InNi₃ (space group Pm3̄m, #221) by TPSS => magnetic moment 0.78 μB/formula unit
V₂O₅ (space group P4/n, #85) by r2SCAN+U+rVV10 => magnetic moment 0.00 μB/formula unit
Mn₂Ba₂As₃F (space group Imm2, #44) by r²SCAN => magnetic moment 0.00 μB/formula unit
FeOCl (space group Pmmn, #59) by r2SCAN+U => magnetic moment 0.00 μB/formula unit
KMn2VS4 (space group P2) by r2SCAN+rVV10 => magnetic moment 0.00 μB/formula unit
YFeO3 (space group Pm-3m) by GGA-PBEsol (remark: another spin order may be lower) => magnetic moment 2.48 μB/formula unit
Nb5VRh2 (space group P-4m2) by r²SCAN => magnetic moment 0.51 μB/formula unit
VTi₃C₃N (space group I4₁32, #214) by GGA-PBEsol => magnetic moment 0.00 μB/formula unit
MnMg₂PN₄ (space group Fmm2, #42) by MS-B86bl => magnetic moment 0.00 μB/formula unit
Y₂Eu₂Se₅ (space group P2₁/c, #14) by r²SCAN (remark: the magnetic order is undecided) => magnetic moment 14.00 μB/formula unit
BiMnCsCl₆ (space group P312, #149) by TASK => magnetic moment 5.00 μB/formula unit
Hf3V2O8 (space group P2/c) by r²SCAN => magnetic moment 0.00 μB/formula unit
BiGa₁₆Co₄₇ (space group Fmm2, #42) by r²SCAN => magnetic moment 77.16 μB/formula unit
MoSeS (space group P6₃mc, #186) by HSE06+D3 => magnetic moment 0.00 μB/formula unit
Ni₂RuV₂Si₄ (space group P3m1, #156) by DFT-LDA (remark: another spin order may be lower) => magnetic moment 0.55 μB/formula unit
HgTe₂ (space group P4̄2₁m, #113) by r2SCAN+rVV10 => magnetic moment 0.00 μB/formula unit